DFT results

Ta3Ti2B6 in Cmmm, no. 65 / r²SCAN / Bader volume averaged over Ti sites: 9.0 Å^3 / Bader volume averaged over Ta sites: 13.0 Å^3 / Bader volume averaged over B sites: 9.4 Å^3